Simulation summary

Q: What does r2SCAN give for Pb4SeSTe2 (space group P4/mmm)?
A: The unit-cell volume (8 atoms) is 253.8 Å³ and the volume per atom is 31.72 Å³.

Q: What does MACE-MPA-0 (machine-learned potential) give for rock-salt MgSe (space group Fm-3m)?
A: The unit cell volume is 166.4 Å³ and the number of formula units Z is 4.

Q: What does HISS give for Ga3P2Sb (space group Cm)?
A: The cell volume (Z = 4) is 541.5 Å³.

Task: estimate the r2SCAN result for Ce2Mg17Ru4 (space group I-42m).
Answer: volume of the unit cell 970.1 Å³, number of formula units Z 2 and volume per atom 21.09 Å³

Task: estimate the rev-vdW-DF2 result for Nb4S6TeSe (space group Pm).
Answer: cell volume V 245.2 Å³ and number of formula units Z 1

Q: What does PBEsol give for Hg10SSe8Te (space group Cm)?
A: The volume of the conventional unit cell (40 atoms) is 1167 Å³.

Q: What does HSE06+D3 give for TaI2Br2 (space group Immm)?
A: The unit cell volume (Z = 4) is 618.0 Å³.

Q: What does MACE-MPA-0+D3(BJ) (machine-learned potential) give for NaMnO2 (sodium manganese dioxide) (space group P-1)?
A: The unit cell volume (4 atoms) is 44.62 Å³.

Task: estimate the r2SCAN result for Sr2Ni9Sn (space group Cmmm).
Answer: unit cell volume 361.0 Å³ and number of atoms in the cell 24

Q: What does LDA give for body-centered cubic potassium?
A: The unit cell volume (2 atoms) is 116.9 Å³.

Q: What does LDA give for LiTaPtZn (space group F-43m)?
A: The cell volume (Z = 4) is 221.7 Å³.

Task: estimate the rev-vdW-DF2 result for TaPt2S3Se3 (space group P3m1).
Answer: volume of the conventional unit cell (Z = 1) 184.5 Å³ and volume per atom 20.49 Å³